DFT results

- ordered Ni3Sn0.5Ge0.5 (P-6m2): r2SCAN meta-GGA spectral reflectance R(λ) at 450 nm 49 %, spectral reflectance R(λ) at 550 nm 59 %, spectral reflectance R(λ) at 633 nm 60 %, spectral reflectance R(λ) at 650 nm 60 %
- K3Ga2Sb2 (Immm): r2SCAN+rVV10 spectral reflectance R(λ) at 450 nm 30 %, spectral reflectance R(λ) at 550 nm 29 %, spectral reflectance R(λ) at 633 nm 30 %, spectral reflectance R(λ) at 650 nm 30 %
- La2MgSn (Fm-3m): r2SCAN meta-GGA spectral reflectance R(λ) at 450 nm 59 %, spectral reflectance R(λ) at 550 nm 52 %, spectral reflectance R(λ) at 633 nm 53 %, spectral reflectance R(λ) at 650 nm 53 %
- Ag7Zn2Al3 (P2/m): r2SCAN meta-GGA spectral reflectance R(λ) at 450 nm 71 %, spectral reflectance R(λ) at 550 nm 72 %, spectral reflectance R(λ) at 633 nm 75 %, spectral reflectance R(λ) at 650 nm 76 %
- Ta2Ni4Zn3 (P-3m1): r2SCAN meta-GGA spectral reflectance R(λ) at 450 nm 50 %, spectral reflectance R(λ) at 550 nm 51 %, spectral reflectance R(λ) at 633 nm 51 %, spectral reflectance R(λ) at 650 nm 50 %
- Ca2AuP (Amm2): r2SCAN meta-GGA spectral reflectance R(λ) at 450 nm 42 %, spectral reflectance R(λ) at 550 nm 39 %, spectral reflectance R(λ) at 633 nm 36 %, spectral reflectance R(λ) at 650 nm 36 %
- CaPd2Al2 (P4/nmm): r2SCAN meta-GGA spectral reflectance R(λ) at 450 nm 63 %, spectral reflectance R(λ) at 550 nm 70 %, spectral reflectance R(λ) at 633 nm 76 %, spectral reflectance R(λ) at 650 nm 77 %
- Ca3Ag2Al (P4/mmm): r2SCAN meta-GGA spectral reflectance R(λ) at 450 nm 46 %, spectral reflectance R(λ) at 550 nm 56 %, spectral reflectance R(λ) at 633 nm 59 %, spectral reflectance R(λ) at 650 nm 62 %